Calculated properties

Compound; Symmetry; Case; Functional; Result
Zn3Sb4O6F6; No. 217; electron transport; r²SCAN + spin-orbit coupling; "Seebeck coefficient at 900 K (doping 1e+18 per cm³) -628 μV/K; Seebeck coefficient at 900 K (doping 1e+19 per cm³) -430 μV/K; Seebeck coefficient at 900 K (doping 1e+20 per cm³) -238 μV/K; Seebeck coefficient at 900 K (doping 1e+21 per cm³) -83 μV/K"
Ag2B2SeS3; C2; S vacancy, site 4c at 0.26 0.22 0.35; DD-RSH-CAM; "transition level above valence band (+2/0) 1.23 eV; transition level below conduction band (+2/0) 1.80 eV; transition level above valence band (0/-1) 2.19 eV; transition level below conduction band (0/-1) 0.85 eV; transition level above valence band (-1/-2) 2.60 eV; transition level below conduction band (-1/-2) 0.44 eV"
InGa4P3Sb2; R3m; -; SevenNet-l3i5 (machine-learned potential); lowest optical phonon at the zone centre (negative if imaginary) 36.60 cm⁻¹
Ba4LuRe2O12; No. 166; -; r²SCAN; "sizes of spin moments (with spin-orbit coupling, Re) 0.19 μB; net spin moment (with spin-orbit coupling) 0.92 μB per formula unit"
Li2EuGeO2S2; No. 5; europium-151 Mössbauer spectra; r²SCAN; "isomer shift against EuF3 (Eu) -12.5 mm/s; quadrupole coupling (Eu) -14.79 mm/s; field gradient Vzz (Eu) -11.8 ×10²¹ V/m²; field gradient's asymmetry (Eu) 0.12"
MgGaVO4; No. 74; -; r²SCAN+U; "electron mass (along c) 5.1 m_e; electron mass (along b) 5.2 m_e; electron mass (along a) 8.8 m_e"
Sc2Fe2Ga2C; No. 12; -; r²SCAN + spin-orbit coupling; "magnetic anisotropy constant 0.67 MJ/m³; magnetic anisotropy energy 0.22 meV per magnetic atom"
ZnCoF6; R-3; -; r²SCAN+U; bulk modulus 44 GPa